At the PBEsol level, orthorhombic ordered In0.2Al0.8As0.6P0.4 (space group Imm2, no. 44) shows an E_form of -0.42 eV per atom.
At the r2SCAN level, Sr2MgPd2 (space group Fdd2) shows a Vzz at the Sr nucleus of 5.52 ×10²¹ V/m², an EFG asymmetry parameter η at the Sr site of 0.61, a magnitude of the Sr quadrupole coupling constant of 40.7 MHz, a Sr NQR frequency ν_NQR (highest line) of 6.57 MHz, a Vzz at the Mg nucleus of -1.91 ×10²¹ V/m² and an EFG asymmetry parameter η at the Mg site of 0.16.
According to r²SCAN+rVV10 with HSE06 band edges, a Te-on-Cd antisite defect (Te_{Cd}) in tetragonal CdBeTe2 (space group I-42d, no. 122) (in the growth that favours it most) has a formation energy (EF = Eg/2) of 1.56 eV.
According to HSE06, trigonal CsK2ScP2O8 (space group P-3m1, no. 164) has a lowest optical phonon frequency at Γ (imaginary shown as negative) of 50.60 cm^-1.
According to r2SCAN, orthorhombic Al3SbSe2 (space group Immm, no. 71) (at 0.5 GPa) has a volume of 21.1 Å^3/atom.
At the r²SCAN+rVV10 level, trigonal Ba3Sb2 (tribarium diantimonide) (space group P-3m1, no. 164) shows a volume of 44.0 Å^3/atom.
At the HSE06 level, electrons trapped by the film itself in O63.64Zr18.18Al18.18 glass (mean over sites) (remark: this method failed its lab check; a learned potential made the glass) shows a transition level ε(0/1−) measured from the VBM of 4.69 eV, a transition level ε(0/1−) measured down from the CBM of 0.58 eV, a transition level ε(1−/2−) measured from the VBM of 4.89 eV, a transition level ε(1−/2−) measured down from the CBM of 0.38 eV, a transition level ε(0/2−) measured from the VBM of 4.79 eV and a transition level ε(0/2−) measured down from the CBM of 0.48 eV.
At the r2SCAN level, Na3B5O9·H2O (space group Pca21) shows an incompressibility of 72 GPa.